Simulation summary

When p-type conduction in Ba₂Pt₃O₈ (#12) is calculated with HSE06 + SOC, the Seebeck coefficient at 900 K (doping 1e+18 per cm³) is 729 μV/K, the Seebeck coefficient at 900 K (doping 1e+19 per cm³) is 531 μV/K, the Seebeck coefficient at 900 K (doping 1e+20 per cm³) is 333 μV/K and the Seebeck coefficient at 900 K (doping 1e+21 per cm³) is 139 μV/K.
We ran r²SCAN on Sc₃IrGa₃Ge₂ (#189) and found that its volume is 17.3 Å³/atom.